PBEsol gives ordered Mg0.5Cd0.5S0.5Se0.5 in Pmm2 (-0.5% uniaxial strain along [010]) a calculated minimum direct band gap of 1.590 eV.